| formula | space group | system | method | remark | result |
|---|---|---|---|---|---|
| BaSrBi2O6 | P2_1, monoclinic | negative charge carriers (e⁻) | HSE06 + SOC | - | absolute Seebeck coefficient S(T = 300 K) at doping level N = 1e+18 cm⁻³ -359 μV K⁻¹; absolute Seebeck coefficient S(T = 300 K) at doping level N = 1e+19 cm⁻³ -174 μV K⁻¹; absolute Seebeck coefficient S(T = 300 K) at doping level N = 1e+20 cm⁻³ -74 μV K⁻¹ |
| cubic perovskite cesium tin chloride | - | p-type conduction | r2SCAN + SOC | The undoped crystal's own electrons and holes change the coefficient by 10 μV/K or more up to 10¹⁸ per cm³ at 900 K, and the second set's often at heavier doping and lower temperature too. Those values hang on the gap, and on giving electrons and holes the same relaxation time. r2SCAN usually makes a gap too narrow. HSE06 gives these bands a gap of 0.81 eV | absolute Seebeck coefficient S(T = 300 K) at doping level N = 1e+18 cm⁻³ 180 μV K⁻¹; absolute Seebeck coefficient S(T = 300 K) at doping level N = 1e+19 cm⁻³ 60 μV K⁻¹ |
| InGaO3 | R-3, rhombohedral | p-type conduction | HSE06 + SOC | - | absolute Seebeck coefficient S(T = 300 K) at doping level N = 1e+18 cm⁻³ 766 μV K⁻¹; absolute Seebeck coefficient S(T = 300 K) at doping level N = 1e+19 cm⁻³ 568 μV K⁻¹; absolute Seebeck coefficient S(T = 300 K) at doping level N = 1e+20 cm⁻³ 370 μV K⁻¹; absolute Seebeck coefficient S(T = 300 K) at doping level N = 1e+21 cm⁻³ 177 μV K⁻¹ |
| K2TiF6 (potassium hexafluorotitanate) | P6_3mc, hexagonal | negative charge carriers (e⁻) | HSE06 + SOC | The electrons are so heavy that they may hop rather than move in bands, which the calculation assumes | absolute Seebeck coefficient S(T = 300 K) at doping level N = 1e+18 cm⁻³ -910 μV K⁻¹; absolute Seebeck coefficient S(T = 300 K) at doping level N = 1e+19 cm⁻³ -711 μV K⁻¹; absolute Seebeck coefficient S(T = 300 K) at doping level N = 1e+20 cm⁻³ -513 μV K⁻¹; absolute Seebeck coefficient S(T = 300 K) at doping level N = 1e+21 cm⁻³ -313 μV K⁻¹ |
| La2SiO4Se | Pbcm, orthorhombic | negative charge carriers (e⁻) | r2SCAN + SOC | The electrons are so heavy that they may hop rather than move in bands, which the calculation assumes | absolute Seebeck coefficient S(T = 300 K) at doping level N = 1e+18 cm⁻³ -676 μV K⁻¹; absolute Seebeck coefficient S(T = 300 K) at doping level N = 1e+19 cm⁻³ -478 μV K⁻¹; absolute Seebeck coefficient S(T = 300 K) at doping level N = 1e+20 cm⁻³ -284 μV K⁻¹; absolute Seebeck coefficient S(T = 300 K) at doping level N = 1e+21 cm⁻³ -112 μV K⁻¹ |
| Ba3Hf2S7 | I4/mmm | electrons | HSE06 + SOC | - | absolute Seebeck coefficient S(T = 300 K) at doping level N = 1e+18 cm⁻³ -414 μV K⁻¹; absolute Seebeck coefficient S(T = 300 K) at doping level N = 1e+19 cm⁻³ -219 μV K⁻¹; absolute Seebeck coefficient S(T = 300 K) at doping level N = 1e+20 cm⁻³ -75 μV K⁻¹ |
| xenotime yttrium phosphate | I4_1/amd, tetragonal | p-type conduction | HSE06 + SOC | - | absolute Seebeck coefficient S(T = 300 K) at doping level N = 1e+18 cm⁻³ 667 μV K⁻¹; absolute Seebeck coefficient S(T = 300 K) at doping level N = 1e+19 cm⁻³ 469 μV K⁻¹; absolute Seebeck coefficient S(T = 300 K) at doping level N = 1e+20 cm⁻³ 276 μV K⁻¹; absolute Seebeck coefficient S(T = 300 K) at doping level N = 1e+21 cm⁻³ 126 μV K⁻¹ |
| In2SnTe | I-42d, tetragonal | p-type conduction | r2SCAN + SOC | The undoped crystal's own electrons and holes change the coefficient by 10 μV/K or more up to 10¹⁹ per cm³ at 300 K, up to 10¹⁹ at 600 K and up to 10²⁰ at 900 K, and the second set's often at heavier doping and lower temperature too. Those values, of which some even have their sign reversed, hang on the gap, and on giving electrons and holes the same relaxation time. r2SCAN usually makes a gap too narrow. HSE06 gives these bands a gap of 0.19 eV | absolute Seebeck coefficient S(T = 300 K) at doping level N = 1e+18 cm⁻³ 4 μV K⁻¹; absolute Seebeck coefficient S(T = 300 K) at doping level N = 1e+19 cm⁻³ 210 μV K⁻¹; absolute Seebeck coefficient S(T = 300 K) at doping level N = 1e+20 cm⁻³ 97 μV K⁻¹; absolute Seebeck coefficient S(T = 300 K) at doping level N = 1e+21 cm⁻³ 36 μV K⁻¹ |
| HfS2 (hafnium disulfide) | R-3m, rhombohedral | negative charge carriers (e⁻) | HSE06 + SOC | - | absolute Seebeck coefficient S(T = 300 K) at doping level N = 1e+18 cm⁻³ -571 μV K⁻¹; absolute Seebeck coefficient S(T = 300 K) at doping level N = 1e+19 cm⁻³ -374 μV K⁻¹; absolute Seebeck coefficient S(T = 300 K) at doping level N = 1e+20 cm⁻³ -188 μV K⁻¹; absolute Seebeck coefficient S(T = 300 K) at doping level N = 1e+21 cm⁻³ -50 μV K⁻¹ |
| LaCuW2O8 | P-1, triclinic | negative charge carriers (e⁻) | r2SCAN + SOC | - | absolute Seebeck coefficient S(T = 300 K) at doping level N = 1e+18 cm⁻³ -629 μV K⁻¹; absolute Seebeck coefficient S(T = 300 K) at doping level N = 1e+19 cm⁻³ -432 μV K⁻¹; absolute Seebeck coefficient S(T = 300 K) at doping level N = 1e+20 cm⁻³ -238 μV K⁻¹; absolute Seebeck coefficient S(T = 300 K) at doping level N = 1e+21 cm⁻³ -75 μV K⁻¹ |
| MgZnSe2 | Pmn2_1, orthorhombic | negative charge carriers (e⁻) | HSE06 + SOC | - | absolute Seebeck coefficient S(T = 300 K) at doping level N = 1e+18 cm⁻³ -271 μV K⁻¹; absolute Seebeck coefficient S(T = 300 K) at doping level N = 1e+19 cm⁻³ -105 μV K⁻¹; absolute Seebeck coefficient S(T = 300 K) at doping level N = 1e+20 cm⁻³ -27 μV K⁻¹ |
| HfZrO4 | P21 | holes | r2SCAN + SOC | - | absolute Seebeck coefficient S(T = 300 K) at doping level N = 1e+18 cm⁻³ 631 μV K⁻¹; absolute Seebeck coefficient S(T = 300 K) at doping level N = 1e+19 cm⁻³ 434 μV K⁻¹; absolute Seebeck coefficient S(T = 300 K) at doping level N = 1e+20 cm⁻³ 247 μV K⁻¹; absolute Seebeck coefficient S(T = 300 K) at doping level N = 1e+21 cm⁻³ 118 μV K⁻¹ |
| Al2Te5 | C2/m, monoclinic | p-type conduction | r2SCAN + SOC | The undoped crystal's own electrons and holes change the coefficient by 10 μV/K or more up to 10¹⁸ per cm³ at 900 K, and the second set's often at heavier doping and lower temperature too. Those values hang on the gap, and on giving electrons and holes the same relaxation time. r2SCAN usually makes a gap too narrow. HSE06 gives these bands a gap of 1.38 eV | absolute Seebeck coefficient S(T = 300 K) at doping level N = 1e+18 cm⁻³ 552 μV K⁻¹; absolute Seebeck coefficient S(T = 300 K) at doping level N = 1e+19 cm⁻³ 355 μV K⁻¹; absolute Seebeck coefficient S(T = 300 K) at doping level N = 1e+20 cm⁻³ 172 μV K⁻¹; absolute Seebeck coefficient S(T = 300 K) at doping level N = 1e+21 cm⁻³ 54 μV K⁻¹ |
| orthorhombic barium metaniobate | C222_1, orthorhombic | p-type conduction | r2SCAN + SOC | The holes are so heavy that they may hop rather than move in bands, which the calculation assumes | absolute Seebeck coefficient S(T = 300 K) at doping level N = 1e+18 cm⁻³ 717 μV K⁻¹; absolute Seebeck coefficient S(T = 300 K) at doping level N = 1e+19 cm⁻³ 519 μV K⁻¹; absolute Seebeck coefficient S(T = 300 K) at doping level N = 1e+20 cm⁻³ 322 μV K⁻¹; absolute Seebeck coefficient S(T = 300 K) at doping level N = 1e+21 cm⁻³ 135 μV K⁻¹ |
| YAgO2 | P6_3/mmc, hexagonal | negative charge carriers (e⁻) | HSE06 + SOC | - | absolute Seebeck coefficient S(T = 300 K) at doping level N = 1e+18 cm⁻³ -443 μV K⁻¹; absolute Seebeck coefficient S(T = 300 K) at doping level N = 1e+19 cm⁻³ -250 μV K⁻¹; absolute Seebeck coefficient S(T = 300 K) at doping level N = 1e+20 cm⁻³ -92 μV K⁻¹ |
| Ag2ZnSnS4 (silver zinc tin sulfide) | I-42m, tetragonal | negative charge carriers (e⁻) | HSE06 + SOC | - | absolute Seebeck coefficient S(T = 300 K) at doping level N = 1e+18 cm⁻³ -280 μV K⁻¹; absolute Seebeck coefficient S(T = 300 K) at doping level N = 1e+19 cm⁻³ -112 μV K⁻¹; absolute Seebeck coefficient S(T = 300 K) at doping level N = 1e+20 cm⁻³ -31 μV K⁻¹ |
| Sr2PbO4-type cadmium stannate | - | p-type conduction | HSE06 + SOC | - | absolute Seebeck coefficient S(T = 300 K) at doping level N = 1e+18 cm⁻³ 729 μV K⁻¹; absolute Seebeck coefficient S(T = 300 K) at doping level N = 1e+19 cm⁻³ 531 μV K⁻¹; absolute Seebeck coefficient S(T = 300 K) at doping level N = 1e+20 cm⁻³ 335 μV K⁻¹; absolute Seebeck coefficient S(T = 300 K) at doping level N = 1e+21 cm⁻³ 150 μV K⁻¹ |
| CsCl-type RbBr | Pm-3m | electrons | r2SCAN + SOC | - | absolute Seebeck coefficient S(T = 300 K) at doping level N = 1e+18 cm⁻³ -350 μV K⁻¹; absolute Seebeck coefficient S(T = 300 K) at doping level N = 1e+19 cm⁻³ -165 μV K⁻¹; absolute Seebeck coefficient S(T = 300 K) at doping level N = 1e+20 cm⁻³ -46 μV K⁻¹ |
| Ba5TeS4 | C2/m, monoclinic | negative charge carriers (e⁻) | r2SCAN + SOC | - | absolute Seebeck coefficient S(T = 300 K) at doping level N = 1e+18 cm⁻³ -502 μV K⁻¹; absolute Seebeck coefficient S(T = 300 K) at doping level N = 1e+19 cm⁻³ -307 μV K⁻¹; absolute Seebeck coefficient S(T = 300 K) at doping level N = 1e+20 cm⁻³ -130 μV K⁻¹; absolute Seebeck coefficient S(T = 300 K) at doping level N = 1e+21 cm⁻³ -31 μV K⁻¹ |
| Sr2InGaS5 | Cmc2_1, orthorhombic | negative charge carriers (e⁻) | HSE06 + SOC | - | absolute Seebeck coefficient S(T = 300 K) at doping level N = 1e+18 cm⁻³ -446 μV K⁻¹; absolute Seebeck coefficient S(T = 300 K) at doping level N = 1e+19 cm⁻³ -255 μV K⁻¹; absolute Seebeck coefficient S(T = 300 K) at doping level N = 1e+20 cm⁻³ -107 μV K⁻¹; absolute Seebeck coefficient S(T = 300 K) at doping level N = 1e+21 cm⁻³ -34 μV K⁻¹ |
| BaCaZr2O6 | Imm2 | electrons | r2SCAN + SOC | - | absolute Seebeck coefficient S(T = 300 K) at doping level N = 1e+18 cm⁻³ -543 μV K⁻¹; absolute Seebeck coefficient S(T = 300 K) at doping level N = 1e+19 cm⁻³ -348 μV K⁻¹; absolute Seebeck coefficient S(T = 300 K) at doping level N = 1e+20 cm⁻³ -181 μV K⁻¹; absolute Seebeck coefficient S(T = 300 K) at doping level N = 1e+21 cm⁻³ -80 μV K⁻¹ |
| Pt3In2 | P6_3/mmc, hexagonal | negative charge carriers (e⁻) | r2SCAN + SOC | The undoped crystal's own electrons and holes change the coefficient by 10 μV/K or more up to 10²¹ per cm³ at 300 K, up to 10²¹ at 600 K and up to 10²¹ at 900 K, and the second set's often at heavier doping and lower temperature too. Those values, of which some even have their sign reversed, hang on the overlap, and on giving electrons and holes the same relaxation time | absolute Seebeck coefficient S(T = 300 K) at doping level N = 1e+18 cm⁻³ 3 μV K⁻¹; absolute Seebeck coefficient S(T = 300 K) at doping level N = 1e+19 cm⁻³ 3 μV K⁻¹; absolute Seebeck coefficient S(T = 300 K) at doping level N = 1e+20 cm⁻³ 0 μV K⁻¹; absolute Seebeck coefficient S(T = 300 K) at doping level N = 1e+21 cm⁻³ -19 μV K⁻¹ |
| KLuS2 (potassium lutetium sulfide) | R-3m, rhombohedral | negative charge carriers (e⁻) | r2SCAN + SOC | - | absolute Seebeck coefficient S(T = 300 K) at doping level N = 1e+18 cm⁻³ -535 μV K⁻¹; absolute Seebeck coefficient S(T = 300 K) at doping level N = 1e+19 cm⁻³ -338 μV K⁻¹; absolute Seebeck coefficient S(T = 300 K) at doping level N = 1e+20 cm⁻³ -156 μV K⁻¹; absolute Seebeck coefficient S(T = 300 K) at doping level N = 1e+21 cm⁻³ -43 μV K⁻¹ |
| MoNiP2 | P63/mmc | electrons | HSE06 + SOC | - | absolute Seebeck coefficient S(T = 300 K) at doping level N = 1e+18 cm⁻³ 1 μV K⁻¹ |
| Li2TaNbO6 | R3, rhombohedral | negative charge carriers (e⁻) | r2SCAN + SOC | - | absolute Seebeck coefficient S(T = 300 K) at doping level N = 1e+18 cm⁻³ -715 μV K⁻¹; absolute Seebeck coefficient S(T = 300 K) at doping level N = 1e+19 cm⁻³ -517 μV K⁻¹; absolute Seebeck coefficient S(T = 300 K) at doping level N = 1e+20 cm⁻³ -323 μV K⁻¹; absolute Seebeck coefficient S(T = 300 K) at doping level N = 1e+21 cm⁻³ -149 μV K⁻¹ |
| Y3InO6 | Cmc2_1, orthorhombic | p-type conduction | r2SCAN + SOC | - | absolute Seebeck coefficient S(T = 300 K) at doping level N = 1e+18 cm⁻³ 719 μV K⁻¹; absolute Seebeck coefficient S(T = 300 K) at doping level N = 1e+19 cm⁻³ 521 μV K⁻¹; absolute Seebeck coefficient S(T = 300 K) at doping level N = 1e+20 cm⁻³ 324 μV K⁻¹; absolute Seebeck coefficient S(T = 300 K) at doping level N = 1e+21 cm⁻³ 134 μV K⁻¹ |
| MgIn2SnAs4 | I-42m, tetragonal | negative charge carriers (e⁻) | r2SCAN + SOC | The undoped crystal's own electrons and holes change the coefficient by 10 μV/K or more up to 10¹⁸ per cm³ at 900 K, and the second set's often at heavier doping and lower temperature too. Those values hang on the gap, and on giving electrons and holes the same relaxation time. r2SCAN usually makes a gap too narrow. HSE06 gives these bands a gap of 0.85 eV | absolute Seebeck coefficient S(T = 300 K) at doping level N = 1e+18 cm⁻³ -142 μV K⁻¹; absolute Seebeck coefficient S(T = 300 K) at doping level N = 1e+19 cm⁻³ -45 μV K⁻¹ |
| Mg4TeSe3 | R3m, rhombohedral | p-type conduction | r2SCAN + SOC | - | absolute Seebeck coefficient S(T = 300 K) at doping level N = 1e+18 cm⁻³ 452 μV K⁻¹; absolute Seebeck coefficient S(T = 300 K) at doping level N = 1e+19 cm⁻³ 254 μV K⁻¹; absolute Seebeck coefficient S(T = 300 K) at doping level N = 1e+20 cm⁻³ 71 μV K⁻¹; absolute Seebeck coefficient S(T = 300 K) at doping level N = 1e+21 cm⁻³ 22 μV K⁻¹ |
| MgZn3S4 | I-42m | holes | HSE06 + SOC | - | absolute Seebeck coefficient S(T = 300 K) at doping level N = 1e+18 cm⁻³ 590 μV K⁻¹; absolute Seebeck coefficient S(T = 300 K) at doping level N = 1e+19 cm⁻³ 394 μV K⁻¹; absolute Seebeck coefficient S(T = 300 K) at doping level N = 1e+20 cm⁻³ 211 μV K⁻¹; absolute Seebeck coefficient S(T = 300 K) at doping level N = 1e+21 cm⁻³ 77 μV K⁻¹ |
| PbZrO3 (lead zirconate) | Pbam, orthorhombic | negative charge carriers (e⁻) | HSE06 + SOC | - | absolute Seebeck coefficient S(T = 300 K) at doping level N = 1e+18 cm⁻³ -384 μV K⁻¹; absolute Seebeck coefficient S(T = 300 K) at doping level N = 1e+19 cm⁻³ -196 μV K⁻¹; absolute Seebeck coefficient S(T = 300 K) at doping level N = 1e+20 cm⁻³ -64 μV K⁻¹; absolute Seebeck coefficient S(T = 300 K) at doping level N = 1e+21 cm⁻³ -19 μV K⁻¹ |
| BaCaAg2P2 | P-3m1, trigonal | negative charge carriers (e⁻) | r2SCAN + SOC | The undoped crystal's own electrons and holes change the coefficient by 10 μV/K or more up to 10¹⁸ per cm³ at 300 K, up to 10¹⁹ at 600 K and up to 10²⁰ at 900 K, and the second set's often at heavier doping and lower temperature too. Those values, of which some even have their sign reversed, hang on the gap, and on giving electrons and holes the same relaxation time. r2SCAN usually makes a gap too narrow. HSE06 gives these bands a gap of 0.55 eV | absolute Seebeck coefficient S(T = 300 K) at doping level N = 1e+18 cm⁻³ -496 μV K⁻¹; absolute Seebeck coefficient S(T = 300 K) at doping level N = 1e+19 cm⁻³ -350 μV K⁻¹; absolute Seebeck coefficient S(T = 300 K) at doping level N = 1e+20 cm⁻³ -171 μV K⁻¹; absolute Seebeck coefficient S(T = 300 K) at doping level N = 1e+21 cm⁻³ -59 μV K⁻¹ |
| ErWC2 | Pnma, orthorhombic | negative charge carriers (e⁻) | r2SCAN + SOC | The undoped crystal's own electrons and holes change the coefficient by 10 μV/K or more up to 10²¹ per cm³ at 300 K, up to 10²¹ at 600 K and up to 10²¹ at 900 K, and the second set's often at heavier doping and lower temperature too. Those values hang on the overlap, and on giving electrons and holes the same relaxation time. r2SCAN can close a real gap | absolute Seebeck coefficient S(T = 300 K) at doping level N = 1e+18 cm⁻³ -2 μV K⁻¹; absolute Seebeck coefficient S(T = 300 K) at doping level N = 1e+19 cm⁻³ -2 μV K⁻¹; absolute Seebeck coefficient S(T = 300 K) at doping level N = 1e+20 cm⁻³ -2 μV K⁻¹; absolute Seebeck coefficient S(T = 300 K) at doping level N = 1e+21 cm⁻³ 0 μV K⁻¹ |